monoclinic AuCuRb2S2 (space group C2/m)
functional: r2SCAN+rVV10
mean Bader atomic volume of rubidium: 29.8 Å³
mean Bader atomic volume of copper: 18.4 Å³
mean Bader atomic volume of gold: 29.2 Å³
mean Bader atomic volume of sulfur: 36.8 Å³

Y2CO (space group R-3m)
functional: r2SCAN meta-GGA
mean Bader atomic volume of yttrium: 13.7 Å³
mean Bader atomic volume of carbon: 18.8 Å³
mean Bader atomic volume of oxygen: 15.2 Å³

La5PtZn2 (space group Pbam)
functional: r2SCAN meta-GGA
mean Bader atomic volume of lanthanum: 27.0 Å³
mean Bader atomic volume of platinum: 35.0 Å³
mean Bader atomic volume of zinc: 31.0 Å³

W4Mn (space group I4/m)
functional: r2SCAN meta-GGA
mean Bader atomic volume of tungsten: 16.3 Å³
mean Bader atomic volume of manganese: 11.6 Å³

monoclinic ZnCu2K3F9 (space group C2)
functional: r2SCAN+U
mean Bader atomic volume of potassium: 17.6 Å³
mean Bader atomic volume of copper: 8.6 Å³
mean Bader atomic volume of zinc: 8.3 Å³
mean Bader atomic volume of fluorine: 13.4 Å³

orthorhombic Ir3HfMg2 (space group Cmmm)
functional: r2SCAN meta-GGA
mean Bader atomic volume of magnesium: 4.9 Å³
mean Bader atomic volume of hafnium: 11.6 Å³
mean Bader atomic volume of iridium: 24.0 Å³

triclinic Na2Cu(C5O5)2·6H2O (space group P-1)
functional: r2SCAN+rVV10
mean Bader atomic volume of sodium: 8.2 Å³
mean Bader atomic volume of copper: 10.1 Å³
mean Bader atomic volume of hydrogen: 1.8 Å³
mean Bader atomic volume of carbon: 7.1 Å³
mean Bader atomic volume of oxygen: 17.2 Å³

orthorhombic PdZnCsF5 (space group Imma)
functional: r2SCAN meta-GGA
mean Bader atomic volume of cesium: 34.6 Å³
mean Bader atomic volume of zinc: 8.5 Å³
mean Bader atomic volume of palladium: 17.5 Å³
mean Bader atomic volume of fluorine: 14.0 Å³

tetragonal Zn4MnPo5 (space group I-4)
functional: r2SCAN+rVV10
mean Bader atomic volume of manganese: 18.9 Å³
mean Bader atomic volume of zinc: 18.8 Å³
mean Bader atomic volume of polonium: 44.5 Å³

cubic strontium sulfoaluminate (Sr4Al6O12(SO4)) (space group I-43m)
functional: r2SCAN meta-GGA
mean Bader atomic volume of strontium: 18.8 Å³
mean Bader atomic volume of aluminum: 3.5 Å³
mean Bader atomic volume of sulfur: 3.6 Å³
mean Bader atomic volume of oxygen: 19.8 Å³

rhombohedral Al2Zn7Mg3 (space group R-3m)
functional: r2SCAN meta-GGA
mean Bader atomic volume of magnesium: 7.0 Å³
mean Bader atomic volume of zinc: 20.3 Å³
mean Bader atomic volume of aluminum: 16.6 Å³

CaLaAuTe3 (space group P21/m)
functional: r2SCAN+rVV10
mean Bader atomic volume of calcium: 15.3 Å³
mean Bader atomic volume of lanthanum: 22.6 Å³
mean Bader atomic volume of gold: 24.8 Å³
mean Bader atomic volume of tellurium: 42.3 Å³

monoclinic Ti2PdS4 (space group C2/m)
functional: r2SCAN meta-GGA
mean Bader atomic volume of palladium: 15.7 Å³
mean Bader atomic volume of titanium: 8.9 Å³
mean Bader atomic volume of sulfur: 22.1 Å³

Sr4Ga2Bi5 (space group P2/m)
functional: r2SCAN+rVV10
mean Bader atomic volume of strontium: 21.5 Å³
mean Bader atomic volume of gallium: 28.3 Å³
mean Bader atomic volume of bismuth: 43.8 Å³

BaPb4S5 (space group Immm)
functional: r2SCAN+rVV10
mean Bader atomic volume of barium: 25.9 Å³
mean Bader atomic volume of lead: 25.0 Å³
mean Bader atomic volume of sulfur: 29.7 Å³

SrRuGe3 (space group I4mm)
functional: r2SCAN meta-GGA
mean Bader atomic volume of strontium: 18.1 Å³
mean Bader atomic volume of ruthenium: 21.4 Å³
mean Bader atomic volume of germanium: 20.7 Å³